{"compound": "PaN(100) (Fm-3m)/Ag2O3(010) (Fdd2) junction", "method": "r2SCAN+rVV10", "remark": "this method failed a lab check: work of separation", "work of separation per unit area [J/m²]": 10.94}
{"compound": "ε-Ag3Sn", "space_group": "Pmmn", "system": "-2% biaxial strain in the (001) plane", "method": "DFT (PBEsol)", "minimum optical phonon frequency ω_min at the Γ point (imaginary modes negative) [1/cm]": 55.70}